First-principles data

We ran PBE+D3(BJ) on a 2D sheet of Janus SnSSe (space group P3m1, No. 156) (3-layer-thick film) and found that its cleavage energy is 0.36 J/m2.
When a 2D sheet of orthorhombic WTe₂ (2-layer-thick film) is calculated with PBE+D3(BJ), the cleavage energy is 0.58 J/m2.
When a sheet of TaSnSe4 (space group P2/m) (1 layer) is calculated with optB88-vdW, the cleavage energy is 0.37 J/m2.
We ran r2SCAN+rVV10 on a sheet of graphite (C) (space group P63/mmc) (2 layers) and found that its cleavage energy is 0.40 J/m2.
We ran PBE+D3(BJ) on a sheet of TaNbO2S2 (space group Cm) (1 layer) and found that its cleavage energy is 0.46 J/m2.
When a 2D sheet of W₂Se₃S (space group Cm, No. 8) (1 layer thick) is calculated with PET-OMat-S+D3(BJ) (machine-learned potential), the cleavage energy is 0.53 J/m2.
We ran PBE+D3(BJ) on a 2D sheet of β-GaS (2-layer-thick film) and found that its cleavage energy is 0.29 J/m2.
We ran PET-OMat-S+D3(BJ) (machine-learned potential) on a 2D sheet of BiTeI (space group P6₃mc, No. 186) (1 layer thick) and found that its cleavage energy is 0.28 J/m2.
When a sheet of NiV2O6 (space group C2/m) (2 layers) is calculated with rev-vdW-DF2, the cleavage energy is 0.28 J/m2.
When a 2D sheet of matlockite-type CaHBr (3-layer-thick film) is calculated with PBE+D3(BJ), the cleavage energy is 0.33 J/m2.
We ran DFT (LDA) on a 2D sheet of Sn₂SSe (space group Pmc2₁, No. 26) (2-layer-thick film) and found that its cleavage energy is 0.47 J/m2.
When a 2D sheet of Mo₃S₄Se₂ (space group Cm, No. 8) (1 layer thick) is calculated with DFT (LDA), the cleavage energy is 0.29 J/m2.
We ran PET-OMAD-S+D3(BJ) (machine-learned potential) on a 2D sheet of AlCl₃ (space group C2/m, No. 12) (3-layer-thick film) and found that its cleavage energy is 0.26 J/m2.
When a sheet of CdGeBr6 (space group R3) (3 layers) is calculated with PBE+D3(BJ), the cleavage energy is 0.21 J/m2.
When a sheet of ε-InSe (space group P-6m2) (2 layers) is calculated with PBE+D3(BJ), the cleavage energy is 0.31 J/m2.
We ran PBE+D3(BJ) on a 2D sheet of Sn₃S₄Se₂ (space group Cm, No. 8) (1 layer thick) and found that its cleavage energy is 0.33 J/m2.